Simulation summary

DFT-PBEsol run on CuAl3 [P4/mmm] finished: V/N = 14.7 A^3/atom
DFT (r2SCAN) run on Rb4Sr3UO8 [R-3m] finished: energy above the convex hull = 45 meV/atom, cohesion energy = 4.86 eV/atom, calculated density = 5.30 g/cm3, E_form (SOC) = -2.592 eV/atom
DFT (r2SCAN) run on CsKBiF6 [P-31c] finished: average Cs Bader charge = 0.95 e, average K Bader charge = 0.91 e, average Bi Bader charge = 2.53 e, average F Bader charge = -0.73 e
revTPSS run on InGaMgO4 [R3m], under biaxial strain of +1.6% in the (0001) plane finished: electron band mass = 0.23 m_0